DFT results

We ran DFT-r2SCAN on SrPb2SnTe3S (space group Pm, no. 6) and found that its average distance from the Sr site to its 6 nearest neighbors is 3.256 Å.